Calculated properties

Sc4CS2 (R-3m) by r2SCAN+rVV10 -> E_form -1.49 eV per atom
As3CsMg4 (#123) by TPSS (remark: doubtful: it includes the strain energy of another functional's geometry) -> E_form -0.71 eV per atom
I6TeTl2 (#14) by LDA -> E_form -0.33 eV per atom
InMn2Na3Se6 (#12) by r²SCAN -> E_form -0.99 eV per atom
NiPt6Sb (Fmmm) by r²SCAN -> E_form -0.10 eV per atom
Ti2PtPdIn2 (P-6m2) by LDA -> E_form -0.57 eV per atom
AsCuMgPY (#8) by HSE06 -> E_form -1.04 eV per atom
alpha-FeP4 (#14) by HSE06+D3 -> E_form -0.39 eV per atom
BiCu3S4Sn (#6) by r2SCAN+rVV10 -> E_form -0.35 eV per atom
La5Mg24 (#217) by r²SCAN -> E_form -0.05 eV per atom
CaGaPd2Sr (#5), superlattice period 1 + 1 by r2SCAN+D3(BJ) (remark: doubtful: it includes the strain energy of another functional's geometry) -> E_form -0.74 eV per atom
Ag2HgS2Se2Si (#5) by WC (remark: doubtful: it includes the strain energy of another functional's geometry) -> E_form -0.28 eV per atom